DFT results

MgHf3N (Pm-3m) by r2SCANh => conventional cell volume 88.15 Å³, number of atoms in the cell 5, volume per atom 17.63 Å³